Simulation summary

[PBE] tantalum(III) nitride (P6_3/mmc): DOS near EF (about ±0.2 eV) = 0.170 states/eV per atom, avg. Fermi velocity vF = 4.077 10⁵ m/s
[WC] AuNi2Si (Fm-3m): DOS near EF (about ±0.2 eV) = 0.526 states/eV per atom, avg. Fermi velocity vF = 6.356 10⁵ m/s
[PBE] IrCu (P4/mmm) (remark: without LO-TO splitting): highest-frequency Γ mode without LO–TO splitting = 237 cm^-1
[WC] Zr2InC (P6_3/mmc), point defect Mg_In, -3% biaxial strain in the (0001) plane (indexed on the ordered cell), 25% Mg doping: DOS near EF (about ±0.4 eV) = 0.491 states/eV per atom